- BiPb2TaO6 (Pmm2): r2SCAN unit cell volume 169.1 Å³, number of atoms in the cell 10, volume per atom 16.91 Å³
- MnFe3 (P-6m2): PBE unit cell volume (4 atoms) 41.07 Å³
- Pd2AuCuSn (P3m1): r2SCAN unit cell volume (Z = 1) 89.34 Å³
- Ta7Mo (Cmmm): EAM (force field) unit cell volume 282.6 Å³, number of atoms in the cell 16, volume per atom 17.66 Å³
- NiBiTe (P3m1): LDA unit cell volume (Z = 1) 68.06 Å³
- Hf3Zn3N (Fd-3m): r2SCAN unit cell volume 1702 Å³, number of atoms in the cell 112
- CdHgSe2 (P3m1): rev-vdW-DF2 unit cell volume 118.7 Å³, number of formula units Z 1
- CaCu2Sn2 (C2/m): r2SCAN+D3(BJ) unit cell volume (10 atoms) 206.6 Å³
- LaPd4Au (Cmmm): r2SCAN unit cell volume (12 atoms) 227.2 Å³, volume per atom 18.93 Å³
- Cr2(SO4)3 (R-3): optB88-vdW unit cell volume (hexagonal axes, Z = 6) 1266 Å³
- MnPdNi (P-6m2): MACE-MPA-0 (machine-learned potential) unit cell volume (3 atoms) 41.11 Å³
- CrNi9Zn2 (P4/mmm): r2SCAN unit cell volume (12 atoms) 131.6 Å³
- Cs4SnPI3 (P-6m2): PBE unit cell volume 527.8 Å³, number of formula units Z 1, volume per atom 58.64 Å³
- Y2S3 (P-3m1): r2SCAN+D3(BJ) unit cell volume 125.6 Å³, number of atoms in the cell 5, volume per atom 25.11 Å³
- ZnIn2SnSb4 (I-42m): PBEsol+D3(BJ) unit cell volume 507.5 Å³, number of formula units Z 2, volume per atom 31.72 Å³
- Mo5S2Se6Te2 (P3m1): r2SCAN+rVV10 unit cell volume 315.3 Å³, number of atoms in the cell 15